Computed values

DFT (r2SCAN) gives a (1 1 0)-oriented surface of Co8Pt in I4/mmm a surface energy per unit area of 2.26 J/m².

r2SCAN+U shifted to the HSE06 gap predicts that CrCsO7P2 in P21/c has an index of refraction at 589 nm for light polarized 34° from the c-axis of 1.68, an index of refraction at 589 nm along a principal axis tilted 49° from a of 1.70 and a refractive index n_b at 589 nm of 1.71.

DFT (r2SCAN) predicts that CaCuZn in Pmma has an average QTAIM charge of Ca of 1.38 e, an average QTAIM charge of Cu of -0.79 e and an average QTAIM charge of Zn of -0.60 e.

r2SCAN+rVV10 gives HfBi in P4/nmm an exfoliation energy per unit area of 30.3 meV/Å^2 and an exfoliation energy without dispersion correction of 9.04 meV/Å^2.